DFT results

DFT-LDA predicts that Tl3PS3 (R3m) has a volume of the unit cell (hexagonal axes) of 493.8 Å³ and a number of atoms in the cell of 21.
SevenNet-0 (machine-learned potential) predicts that SrIr2As2 (I4/mmm) has a volume of the unit cell (Z = 2) of 210.0 Å³.
DFT (PBE) gives Y2TaNbO8 (P2) a conventional cell volume of 149.9 Å³, a number of atoms in the cell of 12 and a volume per atom of 12.49 Å³.
DFT (PBEsol) gives Cu7AuAg4Sn4 (P-43m) a unit-cell volume (Z = 1) of 252.3 Å³ and a volume per atom of 15.77 Å³.